C₂₂H₂₄O₄S₂ (space group P1̄)
functional: HSE
calculated energy gap: 3.29 eV

Cs₄Sr₃Br₁₀ (space group I4/mmm)
functional: HSE
calculated energy gap: 5.43 eV

G-phase Ta₆Co₁₆Ge₇
functional: r²SCAN
calculated energy gap: 0.00 eV

CsPOBrCl₃ (space group P1)
functional: GGA-PBEsol
calculated energy gap: 2.83 eV

CdHg3ZnTe5 (space group R3m)
functional: HISS+SOC
calculated energy gap: 0.35 eV

Al2O3 (space group R-3c)
functional: r2SCAN+rVV10
calculated energy gap: 7.19 eV
lab value: band gap 8.7 eV (hR10, ceramic, >99% purity)

RaCoCl₄ (space group I4₁/amd)
functional: HSE
calculated energy gap: 4.79 eV

Ba₅P₄ (space group Cmce), +1.5% (001) biaxial strain
functional: DD-r2SCANH
calculated energy gap: 1.78 eV

Gd₃RhZn₂ (space group P4/mmm)
functional: HSE
calculated energy gap: 0.00 eV

PdPtNi₂Ge₂ (space group P4mm), superlattice with 1/1 periodicity
functional: LAK
calculated energy gap: 0.00 eV

LiMgCrO4 (space group Cmcm)
functional: HSE
calculated energy gap: 2.51 eV

C₈O₄Se₂ (space group Pnnm), P = 2 GPa
functional: HSE06+D3
calculated energy gap: 1.98 eV

TaW₂Se₂S₄ (space group P3m1)
functional: HSE
calculated energy gap: 0.00 eV

La₈PtSe₄S₃ (space group R3̄m)
functional: HSE
calculated energy gap: 0.00 eV

YScAl₂ (space group P4/mmm)
functional: HSE
calculated energy gap: 0.00 eV

Rb₂NaCoF₆ (space group Immm)
functional: GW (G0W0@r2SCAN)
calculated energy gap: 4.22 eV